First-principles data

With r²SCAN, we obtain for CaPdPtAl2 (P4/nmm) an energy above the convex hull of 2 meV atom⁻¹, a cohesive energy (E_coh) of 4.80 eV atom⁻¹, a density of states at the Fermi level of 0.45 per eV per atom, a bare linear specific-heat coefficient γb of 5.35 mJ/(mol K²), a D_calc of 7.01 g/cm³ and a formation energy E_f calculated with spin–orbit coupling (SOC) of -0.980 eV atom⁻¹.